First-principles data

Task: estimate the PBE result for Sn$_{4}$GeSi$_{3}$ in Pmm2.
Answer: unit-cell volume 225.9 Å³ and number of atoms in the cell 8

Task: estimate the MACE-MPA-0 (machine-learned potential) result for Y$_{2}$In$_{2}$GaN$_{5}$ (yttrium indium gallium nitride) in R$\bar{3}$m.
Answer: conventional cell volume (hexagonal axes) 392.4 Å³, number of atoms in the cell 30 and volume per atom 13.08 Å³

Q: What does r²SCAN give for CuBa$_{2}$IO$_{6}$ in I4/mmm?
A: The unit cell volume is 277.4 Å³ and the number of formula units Z is 2.

Q: What does SevenNet-l3i5 (machine-learned potential) give for the Rh-Sn compound Rh$_{3}$Sn$_{4}$ in R$\bar{3}$m?
A: The conventional cell volume (hexagonal axes) is 420.2 Å³ and the number of formula units Z is 3.

Q: What does r2SCANh give for CsBiO$_{2}$ (cesium bismuth oxide) in C2/c?
A: The unit cell volume (16 atoms) is 390.1 Å³ and the volume per atom is 24.38 Å³.

Q: What does PET-OMAD-S (machine-learned potential) give for In$_{2}$Si$_{2}$O$_{7}$ in C2/m?
A: The volume of the unit cell (22 atoms) is 265.1 Å³.

Q: What does r²SCAN give for Zn$_{7}$CdS$_{6}$Se$_{2}$ in P3m1?
A: The cell volume V is 336.3 Å³ and the number of formula units Z is 1.

Q: What does r²SCAN give for the U-Ir-Ga compound UIrGa in P$\bar{6}$2m?
A: The unit cell volume (Z = 3) is 170.3 Å³.

Q: What does PET-OMAD-S (machine-learned potential) give for Hf2N2Se in P63/mmc?
A: The cell volume V is 146.0 Å³ and the number of formula units Z is 2.

Q: What does MACE-MPA-0 (machine-learned potential) give for SnGe$_{2}$Se$_{3}$ in C2/m?
A: The unit cell volume (Z = 4) is 581.3 Å³.

Task: estimate the PBEsol result for GaAl$_{3}$Sb$_{3}$As in R3m.
Answer: unit cell volume (hexagonal axes) 659.8 Å³ and number of formula units Z 3

Q: What does r²SCAN give for the Cs-Sn-Bi compound CsSnBi in P$\bar{4}$m2?
A: The volume of the unit cell is 526.6 Å³ and the number of atoms in the cell is 12.

Task: estimate the PBEsol result for Ba$_{2}$Se$_{3}$S in P1.
Answer: cell volume V 185.3 Å³ and number of atoms in the cell 6

Q: What does PBEsol give for Cd$_{6}$ZnS$_{7}$ (cadmium zinc sulfide) in R3m?
A: The unit cell volume (hexagonal axes) is 1004 Å³ and the number of formula units Z is 3.

Q: What does PBEsol give for NbVN$_{2}$ (niobium vanadium nitride) in P3m1?
A: The unit cell volume is 46.47 Å³ and the number of atoms in the cell is 4.

Q: What does r²SCAN give for EuPt$_{3}$B (europium platinum boride) in P4mm?
A: The unit-cell volume is 81.20 Å³ and the number of formula units Z is 1.

Task: estimate the vdW-DF-C09 result for LaYO$_{3}$ (lanthanum yttrium oxide) in P2$_{1}$/m.
Answer: unit cell volume 146.8 Å³, number of formula units Z 2 and volume per atom 14.68 Å³

Task: estimate the LDA result for InGa$_{2}$AlSb$_{4}$ (indium gallium aluminum antimonide) in I$\bar{4}$.
Answer: volume of the unit cell 468.9 Å³ and number of formula units Z 2

Q: What does PET-OMat-S (machine-learned potential) give for Al$_{7}$InAs$_{7}$P in Cm?
A: The volume of the conventional unit cell is 763.1 Å³, the number of atoms in the cell is 32 and the volume per atom is 23.85 Å³.

Q: What does MACE-MPA-0 (machine-learned potential) give for Ca$_{2}$SbNbO$_{6}$ in P4/mmm?
A: The unit cell volume (Z = 1) is 141.0 Å³.

Q: What does r²SCAN give for Pt$_{4}$La$_{3}$Ge$_{2}$Si$_{2}$ in Immm?
A: The unit cell volume is 458.7 Å³ and the number of formula units Z is 2.

Q: What does PBE+D3(BJ) give for Al$_{4}$Te$_{2}$SeS in P3m1?
A: The unit cell volume is 212.7 Å³ and the number of formula units Z is 1.

Q: What does GFN1-xTB (tight binding) give for β-Si$_{3}$N$_{4}$?
A: The volume of the conventional unit cell is 158.6 Å³ and the number of atoms in the cell is 14.

Q: What does r²SCAN give for SrTaRuAs$_{2}$ (strontium tantalum ruthenium arsenide) in I$\bar{4}$m2?
A: The cell volume V (Z = 2) is 211.3 Å³ and the volume per atom is 21.13 Å³.

Q: What does r²SCAN give for TbScTa2O8 in P2?
A: The cell volume (Z = 1) is 145.9 Å³.

Task: estimate the r²SCAN result for CaNb$_{2}$S$_{6}$ (calcium niobium sulfide) in P$\bar{6}$2m.
Answer: cell volume 211.8 Å³ and number of atoms in the cell 9

Task: estimate the r²SCAN result for TiGeO4 in Cmmm.
Answer: unit cell volume (12 atoms) 119.4 Å³

Q: What does PBEsol give for Cu2InGaSe2Te2 in C2?
A: The unit cell volume (16 atoms) is 406.4 Å³.

Q: What does PBE give for PbSrTi$_{2}$O$_{6}$ (lead strontium titanium oxide) in Fm$\bar{3}$m?
A: The cell volume is 495.3 Å³ and the number of atoms in the cell is 40.

Task: estimate the OFR2 result for CrSi (chromium silicide) in P2$_{1}$3.
Answer: cell volume V (Z = 4) 95.44 Å³

Task: estimate the LAK result for InScBN$_{3}$ in P3m1.
Answer: volume of the unit cell 60.49 Å³ and number of atoms in the cell 6

Q: What does r²SCAN give for Ti12In3Al in P4/mmm?
A: The cell volume V (16 atoms) is 292.3 Å³ and the volume per atom is 18.27 Å³.